Computed values

## HfBa2S2Se2 [#139]
HSE06 results
wavenumber of the lowest-lying optical phonon at the Brillouin zone centre (negative if imaginary): 57.54 cm⁻¹

## Ta2VRh [P4/mmm]
LDA results
wavenumber of the lowest-lying optical phonon at the Brillouin zone centre (negative if imaginary): 104.7 cm⁻¹

## intermetallic V2Ir3Zn [#123]
MACE-MPA-0 (machine-learned potential) results
wavenumber of the lowest-lying optical phonon at the Brillouin zone centre (negative if imaginary): 60.09 cm⁻¹

## Mn2PtGe [P4/mmm], -1.2% uniaxial strain along [100]
SevenNet-0 (machine-learned potential) results
wavenumber of the lowest-lying optical phonon at the Brillouin zone centre (negative if imaginary): -68.37 cm⁻¹

## Ca3GeO5 [P-43m]
AM05 results
wavenumber of the lowest-lying optical phonon at the Brillouin zone centre (negative if imaginary): 150.9 cm⁻¹

## Cu3SbTe4 [#121]
MACE-MPA-0 (machine-learned potential) results
wavenumber of the lowest-lying optical phonon at the Brillouin zone centre (negative if imaginary): 49.05 cm⁻¹

## Cr3N2 (chromium nitride) [#166]
PET-OMat-S (machine-learned potential) results
wavenumber of the lowest-lying optical phonon at the Brillouin zone centre (negative if imaginary): 87.22 cm⁻¹

## intermetallic SrMg2Bi2 [#139], biaxially strained by +2% in the (001) plane
HSE06 results
wavenumber of the lowest-lying optical phonon at the Brillouin zone centre (negative if imaginary): 40.41 cm⁻¹

## LiPbIrH6 (lithium lead iridium hydride) [#216]
LDA results
wavenumber of the lowest-lying optical phonon at the Brillouin zone centre (negative if imaginary): 58.31 cm⁻¹

## ordered Cd0.25Zn0.75Se0.5Te0.5 [#8], +3.6% (001) biaxial strain, out-of-plane dimension fixed
r2SCAN results
wavenumber of the lowest-lying optical phonon at the Brillouin zone centre (negative if imaginary): 43.96 cm⁻¹

## intermetallic Rh7Ga [#225], uniaxial strain ∥ [001]: +2.4%
HSE06 results
wavenumber of the lowest-lying optical phonon at the Brillouin zone centre (negative if imaginary): 112.9 cm⁻¹

## S [Cmme], at 2 GPa
rVV10 results
wavenumber of the lowest-lying optical phonon at the Brillouin zone centre (negative if imaginary): 98.19 cm⁻¹